Simulation summary

Within DFT-r2SCAN, CrPt2 in No. 8 (remark: another spin order may be lower) is found to have a magnetic moment of 3.7 μB per formula unit.